Calculated properties

crystal & symmetry & method & p-type carrier mobility at 900 K computed with AMSET [cm²/Vs] & peak thermoelectric power factor (PF) for holes calculated with AMSET at 900 K [μW/(cm K²)] & thermoelectric power from AMSET for 10¹⁹ holes/cm³ at 900 K [μV/K] & maximum p-type thermoelectric figure of merit at 900 K (assumed κ$_L$) & AMSET hole mobility along the second-best axis at 900 K [cm²/Vs] & inverse hole lifetime due to polar phonons in the impurity-free crystal at 900 K [per ps] \\
\hline
Ba2YInTe5 & Cmc21 & AMSET without the carriers' screening of phonons (r2SCAN's bands fitted to HSE06's, with spin-orbit coupling) & 4 & 3.1 & 422 & 0.25 & 4 & 445.0 \\